{"compound": "cubic TaAu3", "space_group": "Fm-3m, cubic", "method": "PW91", "density of states within about 0.4 eV of the Fermi energy [states/eV per atom]": 0.418}
{"compound": "SrS2", "space_group": "I4/mcm", "system": "Br substituting for S, 1 in 16", "method": "LAK", "remark": "doubtful", "total spin moment ms of the cell [μB]": 0.333, "maximum local spin moment [μB]": 0.162}